Calculated properties

Compound; Symmetry; Functional; Remark; Result
CaBeZn2S4; P3m1, trigonal; LC-ωPBE; without LO-TO splitting; highest phonon wavenumber at q = 0 (without LO–TO splitting) 633 cm-1
Ca2NiCoSi4O12; C2, monoclinic; r2SCAN+U; -; average volume per atom 11.0 Å³/atom
MgRh2S4; Fd-3m, cubic; DFT (r2SCAN); -; "mass per unit volume 4.60 g/cm³; E_compound − E_competing phases 33 meV/atom; cohesive energy (E_coh) 4.38 eV atom⁻¹"
Ti3MoIr2; Cmmm, orthorhombic; DFT (r2SCAN); -; "wavelength at the reflectance minimum 390 nm; reflectance at the dip minimum 52 %"